First-principles data

1. Hg2PbF6 [P321]: HSE computed energy gap 2.93 eV
2. AuBaF4 [I4/mcm]: HSE computed energy gap 2.99 eV
3. C10H12N8O4 [C2/c]: r2SCAN+rVV10 computed energy gap 2.16 eV
4. Be2MgBaF8 [C2/m]: HSE computed energy gap 9.24 eV
5. SnTi2CaO6 [Pmc2_1]: r2SCAN+rVV10 computed energy gap 1.65 eV
6. Cu2C3N3H5I2 [P-1]: HSE computed energy gap 3.31 eV
7. CrP2O7 [P-1]: HSE computed energy gap 4.52 eV
8. TlKI4 [I4mm]: HSE computed energy gap 2.11 eV
9. GaB4As3PSb [P1], -2.4% uniaxial strain along [100]: TASK computed energy gap 1.13 eV
10. Mn3Pd12As [P4/mmm]: r²SCAN computed energy gap 0.00 eV
11. KFrPo2 [P-6m2]: HSE computed energy gap 0.63 eV
12. IrRb3Cs2O6 [C2/m]: r²SCAN computed energy gap 0.00 eV